We ran r2SCAN+rVV10 on amorphous As$_{31}$Se$_{29}$Te$_{23}$Ge$_{17}$ (remark: a learned potential made the glass) and found that its specific heat capacity in the harmonic approximation at 500 K is 0.279 J/g·K and its specific heat capacity in the harmonic approximation at 600 K is 0.281 J/g·K.
We ran hybrid DFT (HSE06) on CuPO3F (space group P-1) and found that its calculated direct band gap is 3.95 eV.
When amorphous TiO$_{2}$-GeO$_{2}$-Nb$_{2}$O$_{5}$ (24 mol% GeO$_{2}$ and 9.3 mol% Nb$_{2}$O$_{5}$, balance TiO$_{2}$) is calculated with r2SCAN+rVV10 (remark: a learned potential made the glass), the specific heat capacity in the harmonic approximation at 100 K is 0.223 J/g·K, the specific heat capacity in the harmonic approximation at 150 K is 0.350 J/g·K, the specific heat capacity in the harmonic approximation at 200 K is 0.451 J/g·K, the specific heat capacity in the harmonic approximation at 250 K is 0.529 J/g·K, the specific heat capacity in the harmonic approximation at 300 K is 0.587 J/g·K and the specific heat capacity in the harmonic approximation at 400 K is 0.664 J/g·K.
We ran DFT (r2SCAN) on Ag$_{3}$Gd$_{3}$Ge$_{2}$Si (space group P-62m) and found that its magnetic moment per atom is 0.00 μB/atom.
We ran r2SCAN+SOC on GaInS$_{2}$ (space group C2/c) and found that its SOC-corrected r2SCAN band gap is 0.68 eV.
When w-boron monoarsenide (at 600 K) is calculated with DFT (r2SCAN), the a-axis κ$_{ph}$ within one 100 nm crystallite is 86 W/m·K, the intragrain lattice thermal conductivity along b for a grain size of 100 nm is 86 W/m·K and the κ$_{L}$ along c in a single 100 nm grain is 77 W/m·K.
We ran r2SCAN+rVV10 on NiNbSe$_{2}$ (space group P2$_{1}$/c) and found that its closest interlayer contact distance is 3.60 Å.
When Hf2CoAl4 (space group Cm) is calculated with DFT-PBEsol, the ΔH$_{f}$ is -0.28 eV/atom.